First-principles data

We ran HSE06 on Tb5O4I3Cl4 [P3, no. 143] (remark: 4f levels left out) and found that its calculated least direct gap is 4.07 eV.